{"compound": "tetragonal SnCdO2", "space_group": "P4/nmm", "method": "LDA", "unit-cell volume [Å³]": 124.0, "number of formula units Z": 2}
{"compound": "La3Au2Pb4", "space_group": "C2/m", "method": "HSE06", "cell volume V [Å³]": 530.5, "number of formula units Z": 2}
{"compound": "tetragonal Pd2VGa", "space_group": "I4/mmm", "method": "PBE", "conventional cell volume (8 atoms) [Å³]": 118.6}
{"compound": "monoclinic NaSc2InSe4", "space_group": "C2/m", "method": "HSEsol", "conventional cell volume [Å³]": 379.2, "number of atoms in the cell": 16, "volume per atom [Å³]": 23.70}
{"compound": "hexagonal Ho3GeSi4", "space_group": "P-62c", "method": "PBEsol", "volume of the unit cell [Å³]": 305.6, "number of formula units Z": 2, "volume per atom [Å³]": 19.10}
{"compound": "tetragonal HgPbS2", "space_group": "P-4m2", "method": "r2SCAN", "cell volume (4 atoms) [Å³]": 122.4, "volume per atom [Å³]": 30.60}
{"compound": "rhombohedral CdHgO2", "space_group": "R-3m", "method": "PET-OMAD-S+D3(BJ) (machine-learned potential)", "unit cell volume (hexagonal axes) [Å³]": 190.1, "number of formula units Z": 3, "volume per atom [Å³]": 15.84}
{"compound": "Bi2GeO5", "space_group": "Cmc21", "method": "MACE-MPA-0 (machine-learned potential)", "unit cell volume [Å³]": 487.7, "number of atoms in the cell": 32}
{"compound": "rhombohedral Ga7CCl12", "space_group": "R-3", "method": "PET-MAD-S 1.6 (machine-learned potential)", "unit-cell volume (hexagonal axes) [Å³]": 1265, "number of atoms in the cell": 60}
{"compound": "tetragonal Hf2Si", "space_group": "I4/mcm", "method": "SevenNet-l3i5 (machine-learned potential)", "unit cell volume (Z = 4) [Å³]": 224.8}
{"compound": "pyrite-type MnTe2", "method": "rev-vdW-DF2", "unit cell volume (12 atoms) [Å³]": 258.0}
{"compound": "GaAl2BAs4", "space_group": "P3m1", "method": "PET-MAD-S 1.6 (machine-learned potential)", "unit cell volume (8 atoms) [Å³]": 164.7}
{"compound": "Cs7InAs8S16", "space_group": "P1", "method": "r2SCAN+rVV10", "cell volume [Å³]": 957.1, "number of formula units Z": 1, "volume per atom [Å³]": 29.91}
{"compound": "anti-K2NiF4-type Ca4Bi2O", "method": "SevenNet-0 (machine-learned potential)", "unit cell volume [Å³]": 380.7, "number of formula units Z": 2}
{"compound": "chalcopyrite ZnSiP2", "space_group": "I-42d", "method": "r2SCAN", "unit cell volume (Z = 4) [Å³]": 302.0}
{"compound": "ZnGa2Se2S2", "space_group": "P-42m", "method": "LDA", "volume of the unit cell [Å³]": 299.5, "number of formula units Z": 2}